Calculated properties

Compound	Symmetry	System	Method	Result
CeMgPd	P-62m	-	r2SCAN meta-GGA	site moments (Ce) 1.04 μB
tetragonal Ba2FeO3F	#129	absolute temperature 300 K	r²SCAN+U	lattice thermal conductivity (a) 5.1 W/(m K); lattice thermal conductivity (b) 5.1 W/(m K); lattice thermal conductivity (c) 2.0 W/(m K)
CsCl-type IrGa	#221	-	r2SCAN meta-GGA	states at Fermi level with spin-orbit coupling 0.25 per eV per atom
cubic Ta2RuRh	#225	-	r2SCAN meta-GGA	formation energy -0.27 eV per atom